DFT results

compound & symmetry & theory & result \\
\hline
B2 YMg & Pm-3m & PET-MAD-S 1.6 (machine-learned potential) & unit cell volume 55.52 Å³; number of atoms in the cell 2 \\
Mg$_3$HfTi$_2$Zr$_3$Pd$_3$ & Cmm2, No. 35 & HSE & conventional cell volume 457.0 Å³; number of formula units Z 2 \\
SrMg$_2$PtPb & Fmm2, No. 42 & HSE03 & cell volume V (20 atoms) 509.9 Å³; volume per atom 25.49 Å³ \\
YTaGe & P4/nmm & r²SCAN & unit cell volume 126.6 Å³; number of formula units Z 2; volume per atom 21.10 Å³ \\